Simulation summary

We ran PBEsol on a neutral Rh vacancy in La2Rh3Ge in P63/mmc (36-atom cell, from the pure elements) and found that its E_form is 1.97 eV.
When a neutral Sn-on-Pt antisite (5-fold site) in Ba2Pt3AgSn4 in P-4m2 (30-atom cell, from the pure elements) is calculated with r2SCAN, the E_form is 1.31 eV.
When neutral antisite Sc on the Y sublattice (site 1 of 2) in lanthanum yttrium scandium telluride La2Y3ScTe6 in P-1, No. 2 (relative to the pure elements, supercell of 36 atoms) is calculated with HSE06 (remark: doubtful: it includes the strain energy of another functional's geometry), the E_form is 0.79 eV.
When a neutral vacancy on the In sublattice in Zr2InC MAX phase (In-rich limit) is calculated with r2SCAN, the E_form is 2.81 eV.
We ran r2SCAN on a neutral vacancy on the Ru sublattice in ruthenium antimonide RuSb in Pnma, No. 62 (Ru-rich limit) and found that its E_form is -0.18 eV.
When a neutral vacancy on the Au sublattice (next to 6 Au, 2 Ga and 6 Mg) in Mg5Au6Ga intermetallic in C2/m, No. 12 (relative to the pure elements, supercell of 24 atoms) is calculated with mBEEF (remark: doubtful: it includes the strain energy of another functional's geometry), the E_form is 1.00 eV.
We ran MACE-MPA-0 (machine-learned potential) on a neutral vacancy on the Zn sublattice (13-fold site) in Pt5Zn6 intermetallic in Immm, No. 71 (in the zinc-rich limit, using a cell of 33 atoms) and found that its E_form is 1.55 eV.
We ran PET-OMAD-S (machine-learned potential) on neutral antisite Ag on the Pd sublattice in PdAg intermetallic in P-6m2, No. 187 (in the palladium-rich limit, using a cell of 36 atoms) and found that its E_form is 0.08 eV.
When a neutral O vacancy in Ba4Nb2O9 in P63/m (site 6h at 0.47 0.04 0.25, O-rich) is calculated with r2SCAN, the E_form is 5.72 eV.
We ran HSE06 on neutral Xe at an interstitial site in BaMg2As2O8 in R-3, No. 148 (relative to the pure elements, supercell of 52 atoms) (remark: doubtful: it includes the strain energy of another functional's geometry) and found that its E_form is 6.16 eV.
We ran vdW-DF3-opt2 on a neutral Mn vacancy (12-fold site) in TiMn12 in C2/m (26-atom cell, Ti-rich) (remark: doubtful: it includes the strain energy of another functional's geometry) and found that its E_form is 1.71 eV.
When a neutral Ba vacancy in Ba4BiInO8 in Cmmm (site 4j at 0 0.15 0.5, Ba-rich) is calculated with r2SCAN, the E_form is 8.15 eV.
When a neutral vacancy on the Mg sublattice in ordered Mg0.5Zn0.5Se in Cm, No. 8 (Wyckoff position 2a at (0.25, 0, 0.74), Mg-rich limit) is calculated with r2SCAN+rVV10, the E_form is 5.39 eV.
We ran vdW-DF-C09 on a neutral Rh-on-S antisite (site 2 of 4) in kingstonite (Rh3S4) in C2/m (42-atom cell, S-rich) (remark: doubtful: it includes the strain energy of another functional's geometry) and found that its E_form is 6.12 eV.
When a neutral Pt vacancy in Zr4Pt2N in Fd-3m (Pt-rich) is calculated with r2SCAN, the E_form is 3.60 eV.
We ran r2SCAN on a neutral vacancy on the Se sublattice (next to 3 Li, 2 Mn and 1 Sc) in lithium scandium manganese selenide Li2ScMnSe4 in P2/m, No. 10 (relative to the pure elements, supercell of 32 atoms) and found that its E_form is 1.08 eV.
We ran r2SCAN on a neutral O vacancy in NaAg3O4 in Pm-3n (O-rich) and found that its E_form is 1.04 eV.
When a neutral vacancy on the O sublattice in yttrium ruthenium oxide YRu2O6 in P-31m, No. 162 (O-rich limit) is calculated with r2SCAN, the E_form is 3.49 eV.
We ran PET-OMat-S (machine-learned potential) on neutral antisite Mo on the Co sublattice in TaMoRh3Co3 intermetallic in P-6m2, No. 187 (relative to the pure elements, supercell of 24 atoms) and found that its E_form is 0.71 eV.
When a neutral vacancy on the Pd sublattice (next to 2 In, 8 Pd and 2 Ti) in TiPd6In intermetallic in P4/mmm, No. 123 (relative to the pure elements, supercell of 32 atoms) is calculated with r2SCAN, the E_form is 1.69 eV.
When neutral antisite Te on the W sublattice in NbWS3Te in Pm, No. 6 (relative to the pure elements, supercell of 36 atoms) is calculated with rev-vdW-DF2 (remark: doubtful: it includes the strain energy of another functional's geometry), the E_form is 3.97 eV.
We ran PBEsol on neutral antisite Ti on the Si sublattice in titanium platinum silicide TiPtSi in P63mc, No. 186 (relative to the pure elements, supercell of 36 atoms) and found that its E_form is 2.10 eV.
When a neutral vacancy on the Sr sublattice (site 2 of 2) in strontium ruthenium gallium oxide Sr4RuGaO8 in Cmmm, No. 65 (relative to the pure elements, supercell of 28 atoms) is calculated with SevenNet-0 (machine-learned potential) (remark: not the ground state), the E_form is 6.49 eV.
We ran r2SCAN on a neutral vacancy on the Cr sublattice in chromium palladium nitride Cr3PdN in P-4m2, No. 115 (Wyckoff position 2g (0, 0.5, 0.47), Cr-rich limit) and found that its E_form is 1.75 eV.
When neutral antisite Ga on the Sc sublattice (next to 4 Ga, 1 Pd and 3 Rh) in Sc4RhPdGa2 intermetallic in R-3m, No. 166 (relative to the pure elements, supercell of 32 atoms) is calculated with PBEsol, the E_form is 0.78 eV.
We ran HSE06+D3(BJ) on neutral Li at an interstitial site in ZrPt3S2Se6 in P3m1, No. 156 (relative to the pure elements, supercell of 36 atoms) (remark: doubtful: it includes the strain energy of another functional's geometry) and found that its E_form is -1.79 eV.
When a neutral vacancy on the Te sublattice in promethium silver telluride PmAg3Te3 in R-3, No. 148 (Te-rich limit) is calculated with r2SCAN+rVV10, the E_form is 2.05 eV.
When a neutral vacancy on the O sublattice (next to 5 Mg and 1 V) in calcium magnesium vanadium oxide CaMg6VO8 in P4/mmm, No. 123 (relative to the pure elements, supercell of 32 atoms) is calculated with HSE06 (remark: doubtful: it includes the strain energy of another functional's geometry), the E_form is 6.55 eV.
We ran rSCAN on a neutral Ta vacancy in HfTaFe4 in F-43m (24-atom cell, from the pure elements) (remark: doubtful: it includes the strain energy of another functional's geometry) and found that its E_form is 2.91 eV.
We ran PBEsol on neutral H at an interstitial site in cadmium zinc telluride Cd5ZnTe6 in Pm, No. 6 (relative to the pure elements, supercell of 24 atoms) and found that its E_form is 1.61 eV.
When a neutral N vacancy (site 1 of 3) in In2GaN3 in P-4m2 (48-atom cell, from the pure elements) is calculated with HSE06 (remark: doubtful: it includes the strain energy of another functional's geometry), the E_form is 2.24 eV.
When a neutral vacancy on the C sublattice (site 2 of 6) in GeSi3C3Sn in P3m1, No. 156 (relative to the pure elements, supercell of 48 atoms) is calculated with r2SCAN+SOC, the E_form is 2.78 eV.